DFT results

compound; symmetry; system; theory; result
CaTa2O6; P42/mnm; at 300 K; DFT-r2SCAN; "C_V per unit volume 2.52 MJ/(m³ K); percentage ratio of third-order to harmonic forces under classical thermal sampling 14"
RuYNaH6; F-43m, no. 216; 300 K; DFT-r2SCAN; C_V per unit volume 2.11 MJ/(m³ K)